First-principles data

DFT-r2SCAN gives IrNi2Y2 [C2/c, no. 15] an energy above the ground-state hull of 38 meV per atom, a cohesive energy of the solid of 5.48 eV/atom, a N(EF) of 0.62 per eV per atom, a γ_band of 7.25 mJ/(mol K²), a ρ_calc of 9.06 g/cm^3 and a formation energy per atom including spin-orbit coupling of -0.549 eV/atom. DFT-r2SCAN gives Au4Ga2Sc3 [C2/m, no. 12] an energy above the ground-state hull of 52 meV per atom, a cohesive energy of the solid of 4.27 eV/atom, a N(EF) of 0.42 per eV per atom, a γ_band of 8.91 mJ/(mol K²), a ρ_calc of 10.66 g/cm^3 and a formation energy per atom including spin-orbit coupling of -0.809 eV/atom.